DFT results

At the r2SCAN, from the Fermi surface level, Ge₈Rh₃Ru₃ in C2 shows a mean plasma energy ħω_p of 2.01 eV. At the r2SCAN, from the Fermi surface level, Cr₂Ti in Fd-3m shows a mean plasma energy ħω_p of 4.27 eV. At the PBEsol, from the Fermi surface level, B₂LuRh₃ in P6/mmm shows a mean plasma energy ħω_p of 4.91 eV. According to r2SCAN, from the Fermi surface, CdLi₂Sb in Fm-3m has a mean plasma energy ħω_p of 6.44 eV. According to PBE, from the Fermi surface, MgY₂Zn₂ in Cmmm has a mean plasma energy ħω_p of 3.79 eV. At the r2SCAN+rVV10, from the Fermi surface level, In₃Sr₅ in I4/mcm shows a mean plasma energy ħω_p of 2.01 eV. At the r2SCAN+rVV10, from the Fermi surface level, B₄C₆Li₅ in C2/m shows a mean plasma energy ħω_p of 3.36 eV. According to r2SCAN, from the Fermi surface, Co₃Ge₄ in I4₁22 has a mean plasma energy ħω_p of 2.59 eV.